First-principles data

Si: silicon with 1 B added and 2 Si removed, structure 834f14 was studied in r²SCAN, where its energy from the start equals -3.32 eV.